Simulation summary

According to r2SCAN+rVV10, Fr2AgNbS4 [#70] has a unit-cell volume of 2113 Å³ and a number of atoms in the cell of 64.
According to SevenNet-0 (machine-learned potential), InAl4BSb6 [#156] has a unit-cell volume (Z = 1) of 347.8 Å³.
At the r2SCAN meta-GGA level, BaYbZn2Sn2 [#164] shows a unit-cell volume of 161.9 Å³ and a number of atoms in the cell of 6.
According to r2SCAN meta-GGA, keutschite (AgCu2AsS4) has a unit-cell volume of 311.0 Å³ and a number of atoms in the cell of 16.
According to PET-OMAD-S+D3(BJ) (machine-learned potential), H3CdSI3 [#1] has a unit-cell volume (8 atoms) of 205.9 Å³.
According to r2SCAN meta-GGA, Th3SeS2 [P-3m1] has a unit-cell volume of 146.2 Å³, a number of atoms in the cell of 6 and a volume per atom of 24.36 Å³.
At the CHGNet 0.3.0 (machine-learned potential) level, cubic KTO shows a unit-cell volume of 65.38 Å³ and a number of formula units Z of 1.
According to r2SCAN meta-GGA, La24Cu21Sb32 [#146] has a unit-cell volume (hexagonal axes) of 5777 Å³ and a number of formula units Z of 3.
According to DFT-LDA, TiMoS2Se2 [#156] has a unit-cell volume (Z = 2) of 223.8 Å³.
At the PBE+D3(BJ) level, Ga2AlNP2 [#44] shows a unit-cell volume of 203.0 Å³, a number of formula units Z of 2 and a volume per atom of 16.91 Å³.
At the GGA-PBE level, Hg2Bi [#227] shows a unit-cell volume (24 atoms) of 655.7 Å³.
According to r2SCAN meta-GGA, K2AlTlTe4 [I-42m] has a unit-cell volume (Z = 2) of 550.9 Å³ and a volume per atom of 34.43 Å³.